Simulation summary

Q: What does r2SCAN+rVV10 give for a GaP (100)/TmN (100) stack?
A: The work of separation W<sub>sep</sub> is 1.24 J/m², the shortest interfacial contact distance is 1.98 angstrom and the dipole-induced potential shift at the interface is 1.72 eV.

Task: estimate the r2SCAN+rVV10 result for an Ag (111)/tetragonal GeO<sub>2</sub> (100) stack, fit 3 (remark: this method failed a lab check: work of separation).
Answer: work of separation W<sub>sep</sub> 0.694 J/m²